1. KAlSe<sub>2</sub> (space group I4/mcm, No. 140): revTPSS unit cell volume (16 atoms) 418.1 Å³, volume per atom 26.13 Å³
2. K<sub>2</sub>Cd<sub>3</sub>Te<sub>4</sub> (space group C222, No. 21): HSEsol unit cell volume (Z = 2) 615.4 Å³
3. Ba3CaTe2Se2 (space group Cmmm): DFT-HSE06 unit cell volume (16 atoms) 603.2 Å³
4. β-MgMoO<sub>4</sub>: PET-OMAD-S (machine-learned potential) unit cell volume 644.6 Å³, number of atoms in the cell 48